Calculated properties

- InAu6SrSb2 [Cmcm]: DFT (r2SCAN) density of states at the Fermi energy 0.24 per eV per atom
- Zn4Cu9Sr [I4/mcm]: DFT (r2SCAN) calculated band gap 0.00 eV
- InLiBr2 [Pnma]: r2SCAN+rVV10 unsigned quadrupole coupling constant (QCC) of In 64.3 MHz, highest nuclear quadrupole resonance frequency of indium 10.7 MHz
- La5Se7 [C2/m]: r2SCAN+rVV10 La-5d N(EF) per eV per La atom 0.29, La-4f N(EF) per eV per La atom 0.050, Se-4p N(EF) per eV per Se atom 0.017